r²SCAN predicts that Ni$_{2}$CoAl (I4/mmm, #139) has a Ni-site V$_{zz}$ of 1.14 ×10²¹ V/m², a Ni-site field-gradient asymmetry parameter of 0.00, a magnitude of the Ni quadrupole coupling constant of 4.46 MHz, a highest Ni NQR frequency of 2.23 MHz, a Co-site V$_{zz}$ of -3.10 ×10²¹ V/m² and a Co-site field-gradient asymmetry parameter of 0.00.
r²SCAN predicts that TaVMo2B4 (Amm2) has a Ta-site V$_{zz}$ of -3.41 ×10²¹ V/m², a Ta-site field-gradient asymmetry parameter of 0.68, a magnitude of the Ta quadrupole coupling constant of 261 MHz, a highest Ta NQR frequency of 53.2 MHz, a V-site V$_{zz}$ of -0.54 ×10²¹ V/m² and a V-site field-gradient asymmetry parameter of 0.28.
r2SCAN+U+rVV10 predicts that Rb$_{2}$GaTiBr$_{6}$ (P2$_{1}$/c, #14) has a Rb-site V$_{zz}$ of -1.31 ×10²¹ V/m², a Rb-site field-gradient asymmetry parameter of 0.96, a magnitude of the Rb quadrupole coupling constant of 4.23 MHz, a highest Rb NQR frequency of 2.42 MHz, a Ga-site V$_{zz}$ of -0.30 ×10²¹ V/m² and a Ga-site field-gradient asymmetry parameter of 0.42.
r²SCAN predicts that MgZnO$_{2}$ (Pmc2$_{1}$, #26) has a Mg-site V$_{zz}$ of 0.42 ×10²¹ V/m², a Mg-site field-gradient asymmetry parameter of 0.72, a magnitude of the Mg quadrupole coupling constant of 2.03 MHz, a highest Mg NQR frequency of 0.561 MHz, a Zn-site V$_{zz}$ of 0.82 ×10²¹ V/m² and a Zn-site field-gradient asymmetry parameter of 0.54.
r²SCAN predicts that Rb$_{2}$LiRhF$_{6}$ (R-3m, #166) has a Li-site V$_{zz}$ of 0.057 ×10²¹ V/m², a Li-site field-gradient asymmetry parameter of 0.00, a magnitude of the Li quadrupole coupling constant of 0.055 MHz and a highest Li NQR frequency of 0.027 MHz.
r²SCAN gives Ti6CuZn (P4/mmm) a Cu-site V$_{zz}$ of -0.46 ×10²¹ V/m², a Cu-site field-gradient asymmetry parameter of 0.44, a magnitude of the Cu quadrupole coupling constant of 2.44 MHz, a highest Cu NQR frequency of 1.26 MHz, a Zn-site V$_{zz}$ of 0.11 ×10²¹ V/m² and a Zn-site field-gradient asymmetry parameter of 0.26.
r²SCAN gives CaSnGe2O6 (C2/c) a Ge-site V$_{zz}$ of -11.2 ×10²¹ V/m², a Ge-site field-gradient asymmetry parameter of 0.92, a magnitude of the Ge quadrupole coupling constant of 53.2 MHz and a highest Ge NQR frequency of 8.22 MHz.
r²SCAN predicts that Am(HF)(BF$_{4}$)$_{2}$F (P2$_{1}$/m, #11) has a H-site V$_{zz}$ of 3.11 ×10²¹ V/m², a H-site field-gradient asymmetry parameter of 0.03, a magnitude of the H quadrupole coupling constant of 0.215 MHz and a highest H NQR frequency of 0.163 MHz.
r²SCAN predicts that MgMnIr$_{2}$ (P4/mmm, #123) has a Mn-site V$_{zz}$ of 0.64 ×10²¹ V/m², a Mn-site field-gradient asymmetry parameter of 0.40, a magnitude of the Mn quadrupole coupling constant of 5.11 MHz and a highest Mn NQR frequency of 1.49 MHz.
r²SCAN predicts that Ag$_{4}$Zn$_{3}$Ga (P4/mmm, #123) has a Ga-site V$_{zz}$ of -1.41 ×10²¹ V/m², a Ga-site field-gradient asymmetry parameter of 0.00, a magnitude of the Ga quadrupole coupling constant of 5.83 MHz and a highest Ga NQR frequency of 2.91 MHz.
r2SCAN+U gives rhombohedral PbNiIn₂O₆ (R3) a Pb-site V$_{zz}$ of 9.20 ×10²¹ V/m², a Pb-site field-gradient asymmetry parameter of 0.00 and a Ni-site V$_{zz}$ of 0.00 ×10²¹ V/m².
r²SCAN predicts that Au$_{2}$GeBi$_{2}$ (P-1, #2) has a Ge-site V$_{zz}$ of 3.59 ×10²¹ V/m², a Ge-site field-gradient asymmetry parameter of 0.92, a magnitude of the Ge quadrupole coupling constant of 17.0 MHz and a highest Ge NQR frequency of 2.63 MHz.